Computed values

[r²SCAN+rVV10] Ge₂Sb₂Se₅ (space group P3̄m1): volume of the conventional unit cell (36 atoms) = 898.9 Å³
[MACE-MPA-0 (machine-learned potential)] Ag₂HgSiSSe₃ (space group Cm): unit-cell volume (16 atoms) = 416.3 Å³
[TPSS] InBi (indium monobismuthide) (space group P6̄m2): cell volume (2 atoms) = 58.81 Å³, volume per atom = 29.41 Å³
[r2SCAN meta-GGA] Ca₂RuP₄ (space group Pbca): volume of the unit cell = 541.2 Å³, number of formula units Z = 4
[r²SCAN+U+rVV10] KMnCl₃ (potassium manganese trichloride) (space group I4/mcm): cell volume V (20 atoms) = 490.2 Å³
[r²SCAN+D3(BJ)] WNb₂S₃Se₃ (space group P3m1): unit cell volume (9 atoms) = 180.4 Å³
[OFR2] Ag4SnSb (space group C2/m): volume of the unit cell (Z = 2) = 241.2 Å³
[r²SCAN+rVV10] AgHg₂AlTe₄ (space group I4̄2m): volume of the unit cell (16 atoms) = 518.6 Å³, volume per atom = 32.41 Å³
[r2SCAN meta-GGA] Ti₂Rh₂Co₂ZnAl (space group P4mm): unit cell volume = 104.5 Å³, number of formula units Z = 1
[PBE+D3(BJ)] BiSbTe₃ (space group R3m): unit cell volume (hexagonal axes, 15 atoms) = 485.5 Å³, volume per atom = 32.37 Å³
[HSEsol] WI₂Cl₄ (space group P1̄): unit-cell volume = 215.9 Å³, number of formula units Z = 1
[r2SCAN meta-GGA] Ba₂P₂S₆ (barium hexathiodiphosphate(IV)) (space group P2₁/c): unit cell volume (20 atoms) = 528.6 Å³, volume per atom = 26.43 Å³
[MACE-MPA-0 (machine-learned potential)] orthorhombic nickel monogermanide (space group Pnma): unit cell volume (Z = 4) = 109.8 Å³
[MACE-MPA-0 (machine-learned potential)] Li₄CaPbTa₄O₁₄ (space group Cmmm): unit cell volume = 590.8 Å³, number of atoms in the cell = 48
[SevenNet-l3i5 (machine-learned potential)] Hf₃ZrC₄ (space group Pm3̄m): cell volume V = 101.8 Å³, number of atoms in the cell = 8
[r²SCAN+rVV10] Mg3Sb2As4 (space group P-3m1): unit cell volume (Z = 8) = 1683 Å³
[r2SCAN meta-GGA] Ca₂Ir₁₂P₇ (space group P3̄): cell volume = 308.3 Å³, number of atoms in the cell = 21
[PET-MAD-S 1.6 (machine-learned potential)] Cu₂Ag₂Al (space group I4/mmm): unit cell volume (10 atoms) = 143.8 Å³
[DFT (PBE)] Nb₃VCN₃ (space group Pmm2): unit cell volume (8 atoms) = 83.80 Å³, volume per atom = 10.47 Å³
[MACE-MPA-0 (machine-learned potential)] HfZr₃O₈ (space group P1): cell volume V = 146.1 Å³, number of formula units Z = 1
[PET-MAD-S 1.6 (machine-learned potential)] θ-Al2O3 (space group C2/m): unit-cell volume = 187.3 Å³, number of atoms in the cell = 20, volume per atom = 9.363 Å³
[r2SCAN meta-GGA] Sc₆PtAs₂Se₃ (space group C2/m): volume of the conventional unit cell (24 atoms) = 493.4 Å³, volume per atom = 20.56 Å³
[MACE-MPA-0 (machine-learned potential)] mu-phase Ta₇Fe₆: unit cell volume (hexagonal axes) = 573.6 Å³, number of atoms in the cell = 39
[r2SCAN meta-GGA] LaHfNbO5 (space group Pbca): unit-cell volume = 829.4 Å³, number of atoms in the cell = 64